First-principles data

HSE06 run on Mg2CdS3 (P-3m1) finished: calculated band gap = 2.66 eV
HSE06 with spin–orbit coupling run on lead zirconium oxide (PbZrO3) (Cm), n-type conduction finished: Seebeck coefficient at 300 K (doping 1e+18 per cm³) = -382 μV/K, Seebeck coefficient at 300 K (doping 1e+19 per cm³) = -192 μV/K, Seebeck coefficient at 300 K (doping 1e+20 per cm³) = -58 μV/K
HSE06 run on yttrium monosulphide (YS) (Fm-3m), on the lattice of LaS finished: calculated band gap = 0.00 eV [expt.: unstrained YS (Fm-3m): band gap = 0 eV (a metal, no gap)]
r²SCAN run on CuAuSb2 (Amm2), 121Sb Mössbauer spectrum finished: mean isomer shift against InSb = -2.16 mm/s